First-principles data

formula; symmetry; case; theory; remark; result
scandium niobate; No. 88; -; DFT (r2SCAN); -; "density 5.092 g/cm³; nearest-neighbor distance averaged over all atoms 1.932 Å; lattice constant a 5.005 Å; c lattice constant 10.51 Å; shortest Nb–X distance (X any atom) 1.885 Å"
Y5SbAs4; I4/m; -; r2SCAN+rVV10; -; "centroid of the occupied As 4s PDOS (EF = 0) -10.39 eV; 4p-projected electron count per As site in the occupied bands 4.0; centroid of the occupied As 4p PDOS (EF = 0) -2.32 eV"
Ga2InAg3Se6; No. 82; -; r2SCAN + spin-orbit coupling; The undoped crystal's own electrons and holes change the coefficient by 10 μV/K or more up to 10¹⁹ per cm³ at 900 K, and the second set's often at heavier doping and lower temperature too. Those values, of which some even have their sign reversed, hang on the gap, and on giving electrons and holes the same relaxation time. r2SCAN usually makes a gap too narrow. HSE06 gives these bands a gap of 1.21 eV; "Seebeck coefficient S (undoped, DOS scattering, 600 K) -557 μV/K; Seebeck coefficient S (undoped, DOS scattering, 900 K) -355 μV/K"
V2LaCaO6; No. 6; -; r2SCAN+U; -; V/N 11 A^3/atom
double perovskite AgTlCs2Br6; -; -; rVV10; -; V/N 35 A^3/atom
La3ONSe2; No. 12; -; DFT (r2SCAN); -; "ω_max 582 1/cm; highest LO phonon frequency at Γ 582 1/cm; phonon band centre 195 1/cm; Debye temperature from the mean lattice vibrational frequency 373 K; largest phonon band gap 33 1/cm; ZPE 36.2 meV per atom"
Ni8SiAs2; C2/m; -; DFT (r2SCAN); metallic, and in good metals electrons carry most of the heat; "ratio of bulk to shear moduli (K/G) 3.76; longitudinal speed of sound 5.50 km s⁻¹; transverse acoustic velocity 2.43 km s⁻¹; average speed of sound 2.75 km s⁻¹; Debye temperature 363 K; κL,min 1.1 W m⁻¹ K⁻¹"
Ti2VCl6; C2/m; -; r2SCAN+U+rVV10; -; "energy of exfoliation 12.9 meV/Å^2; E_exfoliation 50 meV per atom; IE (monolayer) 5.31 eV; χ (monolayer) 3.17 eV"
SnRhS; No. 14; electron transport; HSE06 + spin-orbit coupling; -; "maximum power factor per unit relaxation time (PF/τ) at room temperature 15 ×10¹⁰ W/(m K² s); maximum power factor per unit relaxation time (PF/τ) at 600 K 39 ×10¹⁰ W/(m K² s); maximum power factor per unit relaxation time (PF/τ) at 900 K 57 ×10¹⁰ W/(m K² s)"
BiInNaSb3; No. 62; temperature: 600, bands: hse06, carriers: electrons, doping: 19; phonons at Γ and the response to a field (r2SCAN); -; "DC dielectric constant specified in the AMSET settings 19.2; effective polar optical phonon energy ħω_po 11 meV"
CsRbSnSe3; C2/m; -; r2SCAN+rVV10; -; "cesium electric field gradient (Vzz) 5.69 ×10²¹ V/m²; quadrupole asymmetry parameter for cesium 0.09; magnitude of e²qQ/h at the Cs site 0.472 MHz; position of the highest-frequency peak in the cesium NQR spectrum 0.101 MHz; rubidium electric field gradient (Vzz) 1.58 ×10²¹ V/m²; quadrupole asymmetry parameter for rubidium 0.85"
Ru2Si; Pnma; -; DFT (r2SCAN); -; "ω_max 390 1/cm; phonon band centre 227 1/cm; Debye temperature from the mean lattice vibrational frequency 435 K; largest phonon band gap 38 1/cm; ZPE 42.2 meV per atom; specific isochoric heat capacity cv at T = 298 K 0.291 J/g·K"